Calculated properties

Calculations on triclinic PdC$_{10}$N$_{2}$H$_{8}$I$_{2}$Cl$_{2}$ in P$\bar{1}$ with r2SCAN+rVV10 yield a m*$_{DOS}$ (electrons) of 6.6 m0, a conduction-band effective DOS at 300 K of 4.2e+20 cm⁻³, an energy offset of the second conduction band from the first of 0.36 eV, a hole eff. mass of 4.2 m0, an effective hole mass for density of states calculations of 4.8 m0 and a valence-band effective DOS at 300 K of 2.6e+20 cm⁻³.
Calculations on orthorhombic cadmium antimonide in Pbca with optB88-vdW yield a C$_{33}$ of 65.4 GPa, a C$_{44}$ of 12.3 GPa and a C$_{66}$ of 18.7 GPa.
With HSE06, we obtain for monoclinic rubidium iron hydride (RbFeH$_{4}$) in C2/m a calculated smallest valence-to-conduction band separation at the same k-point of 0.93 eV.
Calculations on monoclinic intermetallic Sr$_{5}$Ni$_{2}$ in C2/c with r2SCAN yield a distance between the nearest strontium and nickel atoms of 3.00 Å.
With r2SCAN, we obtain for monoclinic Re$_{2}$Th$_{2}$Si$_{2}$C in C2/m a K$_{0}$ of 144 GPa.
With r2SCAN shifted to the HSE06 gap, we obtain for Rb3GdSi2O7 in P63/mmc a n$_{∞}$ of 1.66, a clamped-ion dielectric permittivity ε(∞) of 2.75, a real part of the complex refractive index at 589 nm of 1.67, a long-wavelength birefringence of 0.001, a birefringence value (Δn) at λ = 589 nm of 0.001 and an Abbe coefficient of 58.
With r2SCAN, we obtain for AgNO3 in R3c a number of electrons in occupied 4d states per Ag atom of 9.9, an occupied Ag 4d band centre relative to the VBM of -1.23 eV, a number of electrons in occupied 2p states per N atom of 1.8, an occupied N 2p band centre relative to the VBM of -8.64 eV, a number of electrons in occupied 2p states per O atom of 4.5 and an occupied O 2p band centre relative to the VBM of -4.23 eV.
Calculations on orthorhombic ordered Zn$_{0.5}$Cd$_{0.5}$At$_{2}$ in P222$_{1}$ with r2SCAN+D3(BJ)-ATM yield a calculated E$_{g}$ of 2.2 eV.